Crystal & Symmetry & System & Theory & Remark & Result \\
\hline
RuGa$_{2}$ & Fddd & - & r2SCAN meta-GGA & - & density 9.51 g/cm³; energy above competing phases -66 meV/atom; cohesive energy 4.43 eV/atom \\
Na$_{3}$Tm$_{2}$InSe$_{6}$ & C2/m & Sn substituting for In & HSE06 hybrid DFT & 4f levels left out & transition level above valence band (+1/0) 1.23 eV; transition level below conduction band (+1/0) 0.98 eV; transition level above valence band (0/-1) 1.29 eV; transition level below conduction band (0/-1) 0.91 eV \\
Sr$_{2}$CaAg$_{2}$Al$_{7}$ & R$\bar{3}$m & - & r2SCAN meta-GGA & - & absorption of a small sphere in water (400 to 700 nm) 16 μm²/μm³; absorption of a small sphere in water (700 to 1350 nm) 5.5 μm²/μm³ \\
Fm-3m Cu(110) on I41/a ZrGeO4(001), fit 3 & - & - & r²SCAN+rVV10 & this method failed a lab check: work of separation & work of separation 1.21 J/m² \\